Simulation summary

Ho2InNi2 [P4/mbm, #127] by r2SCAN meta-GGA -> free-carrier plasma energy without interband screening 3.93 eV, smallest eigenvalue of the unscreened plasma frequency tensor 3.58 eV, energy of the lowest plasmon mode 13.90 eV, plasmonic figure of merit −ε′/ε″ at 633 nm 0.20, solar absorptance of an opaque sample 38 %, luminous transmittance T_lum for a 10 nm thin film 26 %